First-principles data

MgTi3Rh4 in R-3m by r2SCAN => colour CIELAB (L*) 74, colour CIELAB (a*) 0.00, colour CIELAB (b*) -3, colour CIELAB (C*) 3
RhPt2Au in R-3m by r2SCAN => colour CIELAB (L*) 87, colour CIELAB (a*) 0.00, colour CIELAB (b*) 5, colour CIELAB (C*) 5